Calculated properties

Crystal  Symmetry  Method  Remark  Result
MoCu  Pmma  OFR2  -  unit-cell volume (Z = 2) 53.86 Å³
Pt5InAs  No. 123  PBE  -  volume of the conventional unit cell 117.9 Å³; number of atoms in the cell 7
C18H11O7PRe2  No. 2  r2SCAN+rVV10  -  unit cell volume (78 atoms) 951.6 Å³; volume per atom 12.20 Å³
MgZnW2O8  No. 3  PET-OMAD-S (machine-learned potential)  -  conventional cell volume 131.5 Å³; number of formula units Z 1
Gd7Cu16TaO32  No. 5  r2SCAN+U  -  unit cell volume 1229 Å³; number of formula units Z 2; volume per atom 10.97 Å³
CaMg5Se6  P31m  PBEsol  -  cell volume (12 atoms) 328.0 Å³
AuAg9InBi  No. 38  PET-MAD-S 1.6 (machine-learned potential)  -  cell volume V (24 atoms) 451.1 Å³
rocksalt-derived Mg2NbN3  No. 12  r2SCAN  -  unit-cell volume 249.8 Å³; number of atoms in the cell 24; volume per atom 10.41 Å³
Ir4Ni2AlIn5  I4/mmm  HSE06  -  unit cell volume 374.8 Å³; number of formula units Z 2; volume per atom 15.62 Å³
InO  I4/mmm  r2SCAN  -  unit cell volume 145.7 Å³; number of atoms in the cell 8
Ta4Hg2C3  P-3m1  r2SCAN  -  unit-cell volume 127.7 Å³; number of formula units Z 1
LaZrF7  P21  PBE0  -  unit cell volume 317.2 Å³; number of atoms in the cell 18; volume per atom 17.62 Å³
zinc-blende GaN  No. 216  r2SCAN  -  unit cell volume 91.50 Å³; number of formula units Z 4
NbPdGa  No. 107  PBEsol  -  cell volume V (6 atoms) 91.33 Å³
cubic CaTiO3  Pm-3m  PET-MAD-S 1.6 (machine-learned potential)  -  cell volume (Z = 1) 57.10 Å³
Mn4CoNiGe4  No. 31  r2SCAN  -  unit cell volume (20 atoms) 287.0 Å³
L12 Ni3Fe  Pm-3m  SevenNet-l3i5 (machine-learned potential)  -  cell volume V (Z = 1) 44.28 Å³; volume per atom 11.07 Å³
Ca2Co3Zn  No. 166  HSE06  doubtful  cell volume (hexagonal axes, Z = 3) 335.2 Å³; volume per atom 18.62 Å³
HfTiPdCu  No. 99  LDA  -  volume of the unit cell (4 atoms) 61.10 Å³
BaHfSbBi  No. 160  PBE  -  volume of the conventional unit cell (hexagonal axes) 400.9 Å³; number of formula units Z 3
Ti2NbAl5  Pmm2  MACE-MPA-0 (machine-learned potential)  -  unit cell volume (8 atoms) 128.5 Å³
AuBiSe2  No. 156  PBEsol  -  cell volume V (4 atoms) 114.8 Å³; volume per atom 28.70 Å³
SrYAgSe3  No. 63  HSE06  -  conventional cell volume 618.6 Å³; number of atoms in the cell 24
MgZn2Se3  No. 44  PBEsol  -  cell volume V (12 atoms) 283.0 Å³
CaY4ReIr2AlH24  No. 160  r2SCAN  -  unit cell volume (hexagonal axes) 1001 Å³; number of formula units Z 3
Ba2AgSn2  No. 12  r2SCAN  -  volume of the conventional unit cell 704.8 Å³; number of formula units Z 4
Pt2B  No. 123  HSE12s  -  conventional cell volume (Z = 1) 38.22 Å³
TiGeO4  No. 65  SevenNet-0 (machine-learned potential)  -  conventional cell volume 123.0 Å³; number of atoms in the cell 12
Fe2SiB2  Cmmm  r2SCAN  -  volume of the unit cell (Z = 2) 84.90 Å³; volume per atom 8.490 Å³
HfGeSiO6  No. 3  MACE-MPA-0 (machine-learned potential)  -  unit cell volume (Z = 1) 164.3 Å³
KBrF6  No. 148  SevenNet-l3i5 (machine-learned potential)  -  unit cell volume (hexagonal axes) 377.0 Å³; number of formula units Z 3
Sc3Te2S2  No. 12  r2SCAN+rVV10  -  volume of the unit cell 328.7 Å³; number of atoms in the cell 14